First-principles data

Zr2Pd2GaSb (I-42d) / DFT (r2SCAN) / V/N: 20.5 Å³ per atom
ScZrTi2Bi2 (I4mm) / DFT (r2SCAN) / magnitude of the Ti spin magnetic moment with spin-orbit coupling: 0.87 μB